Q: What does r2SCAN+rVV10 give for rhombohedral BiGeTe3 (R-3, rhombohedral)?
A: The cell volume V (hexagonal axes) is 1018 Å³ and the number of atoms in the cell is 30.

Task: estimate the PBEsol result for monoclinic La6SbBi5 (C2/m, monoclinic).
Answer: unit-cell volume (24 atoms) 837.8 Å³

Task: estimate the PET-MAD-S 1.6 (machine-learned potential) result for orthorhombic Mg4Pd3Cu (Cmmm, orthorhombic).
Answer: volume of the unit cell 497.9 Å³ and number of formula units Z 4

Task: estimate the mBEEF result for orthorhombic Ca4SiGeO8 (Cmmm, orthorhombic).
Answer: unit cell volume 316.0 Å³ and number of atoms in the cell 28

Task: estimate the CHGNet 0.3.0+D3(BJ) (machine-learned potential) result for orthorhombic BiTeBr (Pnma, orthorhombic).
Answer: unit cell volume 383.6 Å³, number of formula units Z 4 and volume per atom 31.96 Å³

Task: estimate the SevenNet-l3i5 (machine-learned potential) result for monoclinic Fe3CoPdNi (Cm, monoclinic).
Answer: conventional cell volume (12 atoms) 147.1 Å³

Q: What does r2SCAN+rVV10 give for monoclinic TlAs (P21/c, monoclinic)?
A: The volume of the conventional unit cell (16 atoms) is 445.3 Å³ and the volume per atom is 27.83 Å³.

Task: estimate the MS2 result for NaCaCdAs (F-43m).
Answer: volume of the conventional unit cell 385.5 Å³ and number of atoms in the cell 16

Q: What does PBEsol give for cubic TiMo2Al (F-43m, cubic)?
A: The cell volume is 243.4 Å³, the number of atoms in the cell is 16 and the volume per atom is 15.21 Å³.

Task: estimate the r²SCAN result for cubic Ti4Ni3PtGe4 (P-43m, cubic).
Answer: conventional cell volume 186.4 Å³, number of atoms in the cell 12 and volume per atom 15.53 Å³

Task: estimate the HISS result for Ag6Ni2RhAu3 (Cmmm).
Answer: conventional cell volume (24 atoms) 385.8 Å³

Q: What does PBEsol give for rhombohedral In4Al3PAs6 (R3m, rhombohedral)?
A: The unit cell volume (hexagonal axes, Z = 3) is 1069 Å³.

Q: What does r²SCAN give for tetragonal Li2BaGeO4 (I-42m, tetragonal)?
A: The unit cell volume is 207.7 Å³ and the number of atoms in the cell is 16.

Task: estimate the r²SCAN result for hexagonal HgWN2 (P63/mmc, hexagonal).
Answer: unit cell volume 103.9 Å³, number of atoms in the cell 8 and volume per atom 12.99 Å³

Q: What does PBEsol give for hexagonal LaZnSn (P63/mmc, hexagonal)?
A: The volume of the conventional unit cell (6 atoms) is 151.9 Å³.

Task: estimate the r²SCAN result for FeGa2 (P42/mmc).
Answer: volume of the unit cell 182.3 Å³ and number of formula units Z 4